First-principles data

compound; method; E_binding [eV]
threefold F beside Y in HfO2, 2 nm on 1.15 nm of SiO2 with a dipole of +0.2 V; HSE06 hybrid DFT; 0.541